First-principles data

MnCoP2O7 [P1] (at 300 K) was studied in r2SCAN+U, where its lattice thermal conductivity (a) equals 2.0 W/(m K), its lattice thermal conductivity (b) equals 1.8 W/(m K) and its lattice thermal conductivity (c) equals 1.8 W/(m K).

Within r2SCAN+U, NiB4O7 [Cmcm] (at 600 K) is found to have a lattice thermal conductivity (a) of 14 W/(m K), a lattice thermal conductivity (b) of 15 W/(m K) and a lattice thermal conductivity (c) of 16 W/(m K).

Rb2SiAs2 [Ibam] (at 600 K) was studied in r2SCAN+rVV10, where its lattice thermal conductivity (a) equals 0.51 W/(m K), its lattice thermal conductivity (b) equals 0.44 W/(m K) and its lattice thermal conductivity (c) equals 1.3 W/(m K).

VTiO4 [C2/m] (at 600 K) was studied in r2SCAN+U, where its lattice thermal conductivity equals 4.7 W/(m K), its isotopically pure lattice thermal conductivity equals 4.7 W/(m K), its lattice thermal conductivity in 100 nm grains equals 3.7 W/(m K), its lattice thermal diffusivity equals 1.5 mm²/s, its isochoric heat capacity equals 3.22 MJ/(m³ K) and its heat capacity weighted anharmonic linewidth percent of frequency equals 4.9.